Calculations on Zn2Zr3 (space group P4/mmm) with DFT-r2SCAN yield a mean interband ε″ (800–2500 nm) of 37.

With DFT-r2SCAN, we obtain for Hf3Mn3Ge2Si (space group P-62m) a mean interband ε″ (800–2500 nm) of 31.

With DFT-r2SCAN, we obtain for Ga3IrY3Si2 (space group P-62m) a mean interband ε″ (800–2500 nm) of 13.

Calculations on Zr4AlSnC2 (space group P-6m2) with DFT-r2SCAN yield a mean interband ε″ (800–2500 nm) of 26.

With DFT-r2SCAN, we obtain for HfMn2 (space group R-3m) a mean interband ε″ (800–2500 nm) of 36.

Calculations on Fe3Mo2Ge (space group R-3m) with DFT-r2SCAN yield a mean interband ε″ (800–2500 nm) of 47.

With DFT-r2SCAN, we obtain for GaCoIr2 (space group P4/mmm) a mean interband ε″ (800–2500 nm) of 25.

Calculations on ZnIrRhY2 (space group Imm2) with DFT-r2SCAN yield a mean interband ε″ (800–2500 nm) of 30.

Calculations on ZnPtIrLa2 (space group P4/nmm) with DFT-r2SCAN yield a mean interband ε″ (800–2500 nm) of 32.

With DFT-r2SCAN, we obtain for Au2Ag9Sb (space group P4/mmm) a mean interband ε″ (800–2500 nm) of 40.

With DFT-r2SCAN, we obtain for Al2AgPd9 (space group P4/mmm) a mean interband ε″ (800–2500 nm) of 49.

With r2SCAN+rVV10, we obtain for Ni3La4Sb8 (space group P-4m2) a mean interband ε″ (800–2500 nm) of 30.

Calculations on InAu6Pt (space group Amm2) with DFT-r2SCAN yield a mean interband ε″ (800–2500 nm) of 36.

With DFT-r2SCAN, we obtain for Al9Pd3Ca2 (space group Cmcm) a mean interband ε″ (800–2500 nm) of 21.

With DFT-r2SCAN, we obtain for YNiGaGe2 (space group Cmmm) a mean interband ε″ (800–2500 nm) of 24.

Calculations on Pd6Ba2SbAs (space group R-3m) with DFT-r2SCAN yield a mean interband ε″ (800–2500 nm) of 20.

With DFT-r2SCAN, we obtain for GaNiLa (space group Pnma) a mean interband ε″ (800–2500 nm) of 35.

With DFT-r2SCAN, we obtain for GaPt5Zr (space group P4/mmm) a mean interband ε″ (800–2500 nm) of 12.

Calculations on Pt2Sr3Sb3 (space group Cmcm) with r2SCAN+rVV10 yield a mean interband ε″ (800–2500 nm) of 14.

With DFT-r2SCAN, we obtain for Ga4La3Ge (space group I4/mcm) a mean interband ε″ (800–2500 nm) of 36.

Calculations on GaZn5Rh6 (space group Cmmm) with DFT-r2SCAN yield a mean interband ε″ (800–2500 nm) of 13.

With DFT-r2SCAN, we obtain for CrTa2Ti (space group P4/mmm) a mean interband ε″ (800–2500 nm) of 27.

With DFT-r2SCAN, we obtain for Pt2IrRh2 (space group Immm) a mean interband ε″ (800–2500 nm) of 100.

With DFT-r2SCAN, we obtain for CoMgYLa2 (space group P4/mmm) a mean interband ε″ (800–2500 nm) of 41.

Calculations on SnIn4Au5 (space group I4/m) with DFT-r2SCAN yield a mean interband ε″ (800–2500 nm) of 41.

Calculations on Sn9MgCa2 (space group P4/mmm) with DFT-r2SCAN yield a mean interband ε″ (800–2500 nm) of 107.

With DFT-r2SCAN, we obtain for RhNiCo6 (space group P-6m2) a mean interband ε″ (800–2500 nm) of 39.

With DFT-r2SCAN, we obtain for In3Pd4Zr (space group P4/mmm) a mean interband ε″ (800–2500 nm) of 25.

Calculations on AlHfRu2 (space group P4/mmm) with DFT-r2SCAN yield a mean interband ε″ (800–2500 nm) of 13.

Calculations on Co2Ni2Ir (space group C2/m) with DFT-r2SCAN yield a mean interband ε″ (800–2500 nm) of 61.

With DFT-r2SCAN, we obtain for CaPtAu (space group Imma) a mean interband ε″ (800–2500 nm) of 45.

With DFT-r2SCAN, we obtain for PtPdFe2 (space group Cmmm) a mean interband ε″ (800–2500 nm) of 21.